compound & symmetry & system & theory & remark & result & expt. \\
\hline
C$_6$H$_{11}$NO & C2/c, #15 & - & r2SCAN+rVV10 & - & shear modulus 3.4 GPa; Young's modulus 9.2 GPa; Poisson ratio 0.37; density 1.23 g/cm³; hydrostatic bulk modulus 11.3 GPa; universal anisotropy index 2.1 & - \\
SrMg$_2$Cu$_2$Ge$_2$ & R$\bar{3}$m, #166 & - & DFT (r2SCAN) & - & electron phonon coupling lambda 0.23; three lowest branches share of lambda 22 %; superconducting temperature 0.00 K; superconducting temperature anisotropic 0.00 K; Sommerfeld coefficient with phonon enhancement 4.4 mJ/(K² mol of formula units); states of both spins at Fermi level 0.22 per eV per atom & - \\
ZnAl$_2$O$_4$ spinel & Fd$\bar{3}$m, #227 & - & DFT (r2SCAN) & - & onset of strong absorption (10 per μm) 5.826 eV; reflectance at 589 nm 7.827 %; refractive index at 589 nm 1.777; extinction coefficient at 589 nm 0.000; refractive index at 193 nm 1.962; extinction coefficient at 193 nm 0.197 & refractive index = 1.78 (gahnite, at 589 nm) \\
Ti$_3$Ru & Immm, #71 & - & hybrid DFT (HSE06) & - & lowest optical phonon at the zone centre (negative if imaginary) 179.1 cm⁻¹ & - \\
Mg2Ag4In3 & R-3m & - & DFT (r2SCAN) & - & permittivity at 633 nm (ε1) -11; permittivity at 633 nm (ε2) 25 & - \\
AgSbS$_2$(1 0 0) & P2/c, #13 & 9.8 Å film & hybrid DFT (HSE06) & - & surface ionization energy 5.70 eV & - \\
Zn3WN4 & Pmn21 & (001) surface, ending in 3 N over Zn3W and, on the other side, ending in N over Zn3W & DFT (r2SCAN) & - & mean surface energy 1.48 J/m²; filled surface states above valence top 0.73 eV; empty surface states below conduction bottom 0.79 eV; mean tensile surface stress averaged over directions -1.8 N/m & - \\
Co$_4$CuC$_4$ & P$\bar{3}$m1, #164 & - & DFT (r2SCAN) & the magnetic order is undecided & largest atomic moment 1.94 μB; magnetisation 0.83 T; size of the spin polarisation at Fermi level 42 %; lead of parallel spins over the best other order 0.0 meV per magnetic atom & - \\